DFT results

NbPtGa (P$\bar{6}$2m, #189) was studied in DFT-PBEsol, where its cell volume per atom equals 15.7 Å³/atom.
La$_{2}$BeGa$_{2}$O$_{7}$ (P$\bar{4}$2$_{1}$m, #113) was studied in DFT-r2SCAN, where its cell volume per atom equals 13.2 Å³/atom.